First-principles data

lanthanum platinum antimonide LaPt2Sb2 [#11] by r2SCAN meta-GGA => bulk modulus 115 GPa